{"compound": "MnFePt2", "space_group": "P4/mmm", "method": "PBEsol", "total magnetic moment per formula unit [μB]": 0.00}
{"compound": "Ta4Nb4NiBeSi2", "space_group": "P4", "method": "r2SCAN", "total moment μ_tot [μB per formula unit]": 0.00}
{"compound": "NbFeIrAl", "space_group": "F-43m", "method": "optPBE-vdW", "remark": "other calculations of this phase find no net moment", "total spin moment [μB/formula unit]": 0.95}
{"compound": "VPd5Te", "space_group": "P4/mmm", "method": "OFR2", "net magnetic moment [μB per formula unit]": 0.00}
{"compound": "Ti2Fe2Ru2AlSiH", "space_group": "Pmmm", "method": "r2SCAN", "remark": "the magnetic order is undecided", "magnetic moment per formula unit [μB]": 0.00}
{"compound": "LuAg3Br6", "space_group": "P321", "method": "r²SCAN+rVV10", "magnetic moment per formula unit [μB]": 0.00}
{"compound": "Cd(ClO3)2", "space_group": "Fdd2", "method": "r²SCAN+rVV10", "total spin moment [μB per formula unit]": 0.00}
{"compound": "CuCrTiO4", "space_group": "P-1", "method": "r²SCAN+U", "remark": "the magnetic order is undecided", "total magnetization per formula unit [μB]": 0.00}
{"compound": "Rh2CoAs", "space_group": "I4/mmm", "method": "PBEsol", "remark": "another spin order may be lower", "total moment μ_tot [μB per formula unit]": 2.04}
{"compound": "Ba5ZnGa2", "space_group": "I4/mcm", "method": "r2SCAN", "magnetic moment [μB per formula unit]": 0.2}
{"compound": "Mg2FeAlMo2O8", "space_group": "Pmma", "method": "r²SCAN+U", "magnetic moment [μB per formula unit]": 0.00}
{"compound": "NaBa2IrO6", "space_group": "Fm-3m", "method": "r2SCAN", "net magnetic moment [μB per formula unit]": 0.00}
{"compound": "CsSc2Cl7", "space_group": "P21/m", "method": "r²SCAN+rVV10", "total magnetic moment [μB/formula unit]": 0.00}
{"compound": "MoFe7", "space_group": "P-6m2", "method": "PBEsol+SOC", "remark": "another spin order may be lower", "magnetic moment per formula unit [μB]": 0.85}
{"compound": "KGdPt5Cd2", "space_group": "R-3m", "method": "r2SCAN", "net moment per formula unit [μB]": 7.19}
{"compound": "BiInSn6Te8", "space_group": "P4/mmm", "method": "r2SCAN", "total magnetic moment [μB per formula unit]": 0.00}